## Fr2Np3O8(TeO3)2 (P-1)
r2SCAN+U results
Np 6d orbital occupancy per atom: 1.6
neptunium 6d band centre (filled states only, valence band top at zero): -3.40 eV
Np 5f orbital occupancy per atom: 3.6
neptunium 5f band centre (filled states only, valence band top at zero): -1.50 eV
Te 5s orbital occupancy per atom: 1.3
tellurium 5s band centre (filled states only, valence band top at zero): -8.23 eV

## VGaO3 (P63/mmc)
DFT-HSE06 results
largest local spin magnetic moment μ_spin: 1.885 μB

## barium oxide (BaO) (P6_3/mmc, #194), valence-band holes
HSE06+SOC results
maximum PF/τ at 300 K: 21 ×10¹⁰ W/(m K² s)
maximum PF/τ at 600 K: 56 ×10¹⁰ W/(m K² s)
maximum PF/τ at 900 K: 81 ×10¹⁰ W/(m K² s)

## ZnAl2Se2S2 (Pm)
DFT-r2SCAN results
EFG tensor eigenvalue Vzz for Zn: 3.80 ×10²¹ V/m²
Zn quadrupolar asymmetry parameter ηQ: 0.59
absolute value of the nuclear quadrupole coupling constant of zinc: 11.2 MHz
frequency of the uppermost Zn NQR line: 3.17 MHz

## Sr2HfIrO6 (C2/m)
DFT-r2SCAN results
remark: has imaginary modes
wavenumber of the most imaginary phonon mode: -45 cm-1

## cesium iron fluoride (Cs3Fe2F9) (P6_3/mmc, #194), T/K = 300
r2SCAN+U results
Λ_median of heat-carrying phonons: 6.0 nm
median vg (heat carriers): 1.6 km/s
median phonon lifetime (heat-carrying modes): 4.0 ps

## YbCdSn intermetallic (P-62m, #189)
DFT-r2SCAN results
remark: without LO-TO splitting
maximum zone-center phonon frequency (no LO-TO splitting): 148 cm-1

## silver mercury tin sulfide (Ag2HgSnS4) (Pmn2_1, #31)
r2SCAN+rVV10 results
elastic constant C44: 10.0 GPa
elastic constant C55: 10.4 GPa
elastic constant C66: 10.0 GPa

## potassium indium telluride (K2In2Te3) (C2/m, #12)
an optimally tuned hybrid (PBE-based, with a spin-orbit correction) results
excess of the minimum direct energy gap over Eg as predicted by the optimally tuned hybrid: 0.00 eV

## manganese niobium oxide (MnNb3O6) (C2/m, #12)
r2SCAN+U results
elastic constant C46: 31.9 GPa

## YNiRuGa2 intermetallic (I-4m2, #119)
DFT-r2SCAN results
Ga 4s orbital occupancy per atom: 1.1
mean energy of the filled gallium 4s states measured from the Fermi level: -7.00 eV
Ga 4p orbital occupancy per atom: 2.4
mean energy of the filled gallium 4p states measured from the Fermi level: -2.84 eV

## Fe3Pd8 intermetallic (C2/m, #12), V_Fe[0], Wyckoff position 2a at (0, 0, 0), Fe-rich limit
DFT-r2SCAN results
unrelaxed defect formation energy: 1.89 eV
change in net magnetisation: -3 μB